FeSb [Pmma] by r2SCAN+rVV10 → average Bader volume per Fe atom 12.4 Å³, average Bader volume per Sb atom 26.9 Å³
InPd12Sc3 [P4/mmm] by r²SCAN → average Bader volume per Sc atom 9.9 Å³, average Bader volume per Pd atom 17.3 Å³, average Bader volume per In atom 14.7 Å³
FeSc3Si3 [Pnma] by r²SCAN → average Bader volume per Sc atom 11.4 Å³, average Bader volume per Fe atom 16.3 Å³, average Bader volume per Si atom 22.4 Å³
GdCmS3 [Pnma] by r²SCAN → average Bader volume per Gd atom 16.4 Å³, Bader basin volume averaged over Cm sites 18.9 Å³, average Bader volume per S atom 25.9 Å³
ordered LaGe1.5Si0.5 [Pmm2] by r²SCAN → average Bader volume per La atom 23.4 Å³, average Bader volume per Ge atom 24.3 Å³, average Bader volume per Si atom 22.1 Å³
SnTe2 [P21/m] by r2SCAN+rVV10 → average Bader volume per Sn atom 24.0 Å³, average Bader volume per Te atom 36.4 Å³
PdTe2 [Cmc2_1] by r2SCAN+rVV10 → average Bader volume per Pd atom 17.9 Å³, average Bader volume per Te atom 29.5 Å³
Tl3Cs2F5 [C2/m] by r²SCAN → average Bader volume per Cs atom 35.0 Å³, average Bader volume per Tl atom 29.2 Å³, average Bader volume per F atom 16.4 Å³
Ca3SiN [Pm-3m] by r²SCAN → average Bader volume per Ca atom 14.4 Å³, average Bader volume per Si atom 47.4 Å³, average Bader volume per N atom 19.2 Å³
BiCuS2 [R-3m] by r2SCAN+rVV10 → average Bader volume per Bi atom 22.1 Å³, average Bader volume per Cu atom 25.3 Å³, average Bader volume per S atom 29.7 Å³
UCs2Te3O12 [R-3m] by r²SCAN → average Bader volume per Cs atom 37.2 Å³, average Bader volume per U atom 15.6 Å³, average Bader volume per Te atom 9.1 Å³, average Bader volume per O atom 15.0 Å³
Al3Pt4La2Ge [P-4m2] by r²SCAN → average Bader volume per La atom 21.0 Å³, average Bader volume per Pt atom 28.7 Å³, average Bader volume per Al atom 7.2 Å³, average Bader volume per Ge atom 16.2 Å³